- Cr3FeO6 (Cmc21): r²SCAN (remark: another spin order may be lower) net magnetic moment 2.0 μB/formula unit
- NpSn3 (Pm-3m): HISS net magnetic moment 0.00 μB/formula unit
- Be3CdS4 (P-43m): HSEsol net magnetic moment 0.00 μB/formula unit
- perovskite RhNdO3: HSE06 (remark: 4f moments left out) net magnetic moment 0.00 μB/formula unit
- Al4Fe5 (I4/mmm): r²SCAN net magnetic moment 12.44 μB/formula unit
- Ni5Pd4Fe2Mn (Pmm2): PBE (remark: another spin order may be lower) net magnetic moment 14.37 μB/formula unit
- Cr2OTeI2 (Pmm2): r²SCAN (remark: another spin order may be lower) net magnetic moment 6.18 μB/formula unit
- PtNi4Fe (Amm2): PBEsol (remark: another spin order may be lower) net magnetic moment 5.63 μB/formula unit
- rock-salt sodium fluoride: r²SCAN net magnetic moment 0.00 μB/formula unit
- ReZrH6 (R3m): r²SCAN (remark: the magnetic order is undecided) net magnetic moment 1.00 μB/formula unit
- CaLaCo2Al4 (P21/m): r²SCAN net magnetic moment 0.00 μB/formula unit
- LiEuPSe4 (Ama2): HSEsol (remark: in its own antiferromagnetic order) net magnetic moment 0.00 μB/formula unit
- MnFe2Co2 (Fmmm): PBE (remark: another spin order may be lower) net magnetic moment 8.96 μB/formula unit
- Ni9ZrSc2 (R-3m): r²SCAN net magnetic moment 1.37 μB/formula unit
- Sn2Mg2Sb3N (C2): r²SCAN net magnetic moment 0.00 μB/formula unit
- MoRbO3F (Cm): LDA net magnetic moment 0.00 μB/formula unit
- VNi5Cd2C2 (P4/mbm): PBE net magnetic moment 0.35 μB/formula unit
- cobalt(II) hexafluoroantimonate (P-1): r²SCAN (remark: other calculations of this phase find no net moment) net magnetic moment 3.0 μB/formula unit
- cubic rubidium magnesium trichloride: r2SCAN+rVV10 net magnetic moment 0.00 μB/formula unit
- Ca3SrSi4 (Pmm2): r²SCAN net magnetic moment 0.00 μB/formula unit
- TiZr2O6 (P21/c): r²SCAN net magnetic moment 0.00 μB/formula unit
- Cs2Pd (P63/mmc): r²SCAN net magnetic moment 0.00 μB/formula unit
- CuMn2LiAs2 (Ibam): r²SCAN net magnetic moment 0.00 μB/formula unit
- Fe2MnGd2 (Immm): PBEsol+SOC (remark: another spin order may be lower) net magnetic moment 12.87 μB/formula unit
- Be2NiB (Fm-3m): PBE net magnetic moment 0.00 μB/formula unit
- copper(II) niobate (C2/m): PBE0 (remark: not the ground state) net magnetic moment 1.00 μB/formula unit
- MnYBa2O6 (Fm-3m): r2SCAN+U net magnetic moment 4.0 μB/formula unit
- AuCsF3 (I4/mcm): r2SCAN+rVV10 net magnetic moment 0.00 μB/formula unit
- GaTlO2 (P212121): r²SCAN net magnetic moment 0.00 μB/formula unit
- Fe5AsN4 (P-3m1): r2SCAN+rVV10 net magnetic moment 0.00 μB/formula unit
- Mo2Ti (I4/mmm): r²SCAN net magnetic moment 0.00 μB/formula unit
- ReLi2I6 (P-31m): r²SCAN (remark: not the ground state) net magnetic moment 3.00 μB/formula unit